formula  symmetry  theory  result
tetragonal titanium nitride iodide  P4/nmm  LDA+U  cell volume V 110.8 Å³; number of formula units Z 2
tetragonal intermetallic Rh₄NiAu  P4/mmm  r²SCAN  unit cell volume 83.12 Å³; number of formula units Z 1; volume per atom 13.85 Å³
CuMgHgAlTe4  I-4  r²SCAN  volume of the unit cell (16 atoms) 492.3 Å³; volume per atom 30.77 Å³
β-NaFeO2-type zinc germanium dinitride  -  revPBE+D3  conventional cell volume 182.6 Å³; number of atoms in the cell 16
Cr4AlGa  Cmmm  LDA  unit cell volume 142.0 Å³; number of formula units Z 2
NaI  Fm-3m  PET-OMAD-S (machine-learned potential)  conventional cell volume 263.2 Å³; number of atoms in the cell 8; volume per atom 32.90 Å³
cubic LiMnNiGe (lithium manganese nickel germanide)  F4̄3m  r²SCAN  unit cell volume 196.6 Å³; number of atoms in the cell 16
orthorhombic disilver chromate  Pnma  r2SCAN0  unit cell volume 388.9 Å³; number of atoms in the cell 28
orthorhombic intermetallic Ba₃Ni  Cmmm  r2SCAN+rVV10  unit cell volume 380.5 Å³; number of formula units Z 2
orthorhombic HgCdTeS  Pna2₁  r2SCAN+rVV10  unit cell volume 474.2 Å³; number of formula units Z 4
orthorhombic intermetallic TiNbMnRu  Cmm2  HSE06  conventional cell volume (8 atoms) 113.9 Å³
InAuSb2  P3m1  LDA  unit-cell volume 119.9 Å³; number of atoms in the cell 4; volume per atom 29.96 Å³
orthorhombic Nd₂CoN₃ (neodymium cobalt nitride)  Immm  r²SCAN  unit cell volume (Z = 2) 167.3 Å³
tetragonal GaAl₄P₅ (gallium aluminum phosphide)  I4̄m2  MACE-MPA-0 (machine-learned potential)  unit cell volume 414.7 Å³; number of formula units Z 2
BaMgO2  P4/mmm  PBEsol  volume of the conventional unit cell (4 atoms) 65.53 Å³
rhombohedral Ca₄NiS₆ (calcium nickel sulfide)  R3̄c  PET-OMat-S (machine-learned potential)  unit cell volume (hexagonal axes, Z = 6) 1399 Å³